Calculated properties

[r2SCAN] RaCu2O4 [I41/a]: energy above hull = 0.0 meV/atom, cohesive energy = 4.28 eV/atom, density = 7.11 g/cm³, formation energy with spin-orbit coupling = -1.339 eV/atom
[PBEsol] (100) AgZnPO4 surface [I-4], 10.2-Å-thick slab: computed band gap = 2.0 eV
[r2SCAN] SrNbO2N [I4/mcm]: volume = 13 Å³ per atom
[r2SCAN] Co2MnSi [P4/mmm]: wavelength (dip in reflectance) = 740 nm, reflectance (dip in reflectance) = 41 %
[r²SCAN+rVV10] CsPO2S [P-1], calculated at 300 K: lattice thermal conductivity within one 100 nm grain (a) = 0.45 W/(m K), lattice thermal conductivity within one 100 nm grain (b) = 0.35 W/(m K), lattice thermal conductivity within one 100 nm grain (c) = 0.42 W/(m K)
[r2SCAN] Tm4B6O15 [C2/c]: density = 7.09 g/cm³, energy above competing phases = 37 meV/atom
[r2SCAN] CaRhIrGe2 [I-4m2]: colour CIELAB (L*) = 73, colour CIELAB (a*) = 0.00, colour CIELAB (b*) = 7, colour CIELAB (C*) = 7
[r2SCAN] Zn4MnTe4Se [I-4], (100) surface: surface energy = 0.4 J/m²
[r2SCAN] Cu3In2(PO4)4 [P21/c]: energy above hull = 2 meV/atom, cohesive energy = 4.97 eV/atom, density = 4.49 g/cm³ [observed: density = 4.519 g/cm³ (monoclinic, calculated from X-ray cell)]
[r²SCAN+rVV10] Ca2ICl3 [C2/m]: electron mass (along b) = 0.70 m_e, electron mass (at 5° from c) = 1.0 m_e, electron mass (at 5° from the normal to the bc plane) = 2.2 m_e
[derived from Eliashberg theory (on r²SCAN's linear response, with PBEsol's spin-orbit correction)] IrSi2 [Fm-3m]: depairing current density without defects = 26.9 MA/cm²
[r2SCAN] Pb2ZnO3 [P-3m1]: formation energy = -1.0 eV per atom
[HSE12] Ba2HFCl2 [P-4m2], in the Sr2HFCl2 lattice: lowest optical phonon at the zone centre (negative if imaginary) = 88.25 cm⁻¹
[r2SCAN] BaZn2Al4 [Cmmm]: mean Bader basin volume (Ba) = 25.9 Å³, mean Bader basin volume (Zn) = 22.6 Å³, mean Bader basin volume (Al) = 17.9 Å³
[r2SCAN] La2InSn8 [P4/mmm]: states at the Fermi level = 0.52 per eV per atom
[r2SCAN] Sc3Cu4Ge4 [Immm]: plasma energy = 3.1 eV, root mean square Fermi speed = 0.56 ×10⁶ m/s, states of both spins at Fermi level = 0.19 per eV per atom, electron phonon coupling lambda = 0.17, transport electron phonon coupling = 0.18, phonon energy below which half of the transport coupling lies = 20 meV